Computed values

Within HISS, GaMn3Hf2 (R-3m, rhombohedral) is found to have a volume of the conventional unit cell (hexagonal axes, Z = 3) of 263.0 Å³.
Within HSE06, BeKP (P-6m2, hexagonal) is found to have a unit-cell volume (Z = 1) of 62.28 Å³.
Within HSE06, Zr4CN3 (R-3m, rhombohedral) is found to have a cell volume V (hexagonal axes) of 291.3 Å³, a number of formula units Z of 3 and a volume per atom of 12.14 Å³.
Within PET-MAD-S 1.6+D3(BJ) (machine-learned potential), Ga2Sc3Y2N7 (Imm2, orthorhombic) is found to have a unit cell volume (28 atoms) of 327.6 Å³.
Within r2SCAN, HfFeKS3 (P21/m, monoclinic) is found to have a unit cell volume of 266.6 Å³ and a number of atoms in the cell of 12.
Within PBEsol, BiAu (I4/m, tetragonal) is found to have a unit cell volume of 419.1 Å³ and a number of formula units Z of 8.
Within GFN1-xTB (tight binding), SiGe3 (Cmcm) is found to have a unit cell volume of 379.9 Å³ and a number of formula units Z of 4.
Within PBEsol, hexagonal WSi2 is found to have a cell volume of 119.7 Å³ and a number of formula units Z of 3.
Co4MoTa5 (P4/mmm, tetragonal) was studied in SevenNet-l3i5 (machine-learned potential), where its unit-cell volume (Z = 1) equals 149.5 Å³.
Ti2TaCa3O9 (P-3m1, trigonal) was studied in r2SCAN, where its cell volume (15 atoms) equals 179.5 Å³.
Pt3KSi (Pm-3m, cubic) was studied in r2SCAN+rVV10, where its volume of the conventional unit cell equals 97.80 Å³ and its number of atoms in the cell equals 5.
Cu2Cl3 (R-3c, rhombohedral) was studied in PET-OMAD-S (machine-learned potential), where its unit cell volume (hexagonal axes, 30 atoms) equals 521.9 Å³.
WSSe (Cm, monoclinic) was studied in r2SCAN+D3(BJ), where its cell volume (Z = 4) equals 231.6 Å³.
InSc2N3 (P-3m1, trigonal) was studied in PBEsol, where its unit cell volume (Z = 1) equals 69.93 Å³.
Within r2SCAN, La2CoAg (P21/m) is found to have a unit cell volume of 203.4 Å³ and a number of atoms in the cell of 8.
Bi15RhY32Sb16 (Pm-3m, cubic) was studied in r2SCAN, where its cell volume equals 1951 Å³ and its number of formula units Z equals 1.